## Sc5Rh2Al4 [#55]
r2SCAN results
mean Bader charge (Sc): 1.43 e
mean Bader charge (Rh): -2.23 e
mean Bader charge (Al): -0.68 e

## YMg3Zn8 [#156]
r2SCAN results
mean Bader charge (Y): 1.48 e
mean Bader charge (Mg): 1.53 e
mean Bader charge (Zn): -0.76 e

## Pb2O(SeO4) [C2/m]
r2SCAN results
mean Bader charge (Pb): 1.45 e
mean Bader charge (Se): 2.94 e
mean Bader charge (O): -1.17 e

## TiPtAl [#189]
r2SCAN results
mean Bader charge (Ti): 1.52 e
mean Bader charge (Pt): -3.29 e
mean Bader charge (Al): 1.77 e

## C11H8O4 [#2]
r²SCAN+rVV10 results
mean Bader charge (C): 0.37 e
mean Bader charge (H): 0.09 e
mean Bader charge (O): -1.19 e

## Ba2Sc2(B2O5)(BO3)2 [C2/c]
r2SCAN results
mean Bader charge (Ba): 1.66 e
mean Bader charge (Sc): 2.16 e
mean Bader charge (B): 2.41 e
mean Bader charge (O): -1.57 e

## HoMoC2 [Pnma]
r2SCAN results
mean Bader charge (Ho): 1.75 e
mean Bader charge (Mo): 1.42 e
mean Bader charge (C): -1.58 e

## ThCoC2 [Amm2]
r2SCAN results
mean Bader charge (Th): 2.02 e
mean Bader charge (Co): 0.09 e
mean Bader charge (C): -1.05 e

## Cs3InAs2 [#72]
r²SCAN+rVV10 results
mean Bader charge (Cs): 0.68 e
mean Bader charge (In): 0.64 e
mean Bader charge (As): -1.35 e

## Sc2Co3Al [#166]
r2SCAN results
mean Bader charge (Sc): 1.46 e
mean Bader charge (Co): -1.24 e
mean Bader charge (Al): 0.80 e

## K2Li2SiO4 [#2]
r2SCAN results
mean Bader charge (K): 0.84 e
mean Bader charge (Li): 0.88 e
mean Bader charge (Si): 3.28 e
mean Bader charge (O): -1.68 e

## MnAg3Au4 [I4/mmm]
r2SCAN results
mean Bader charge (Mn): 1.04 e
mean Bader charge (Ag): 0.15 e
mean Bader charge (Au): -0.37 e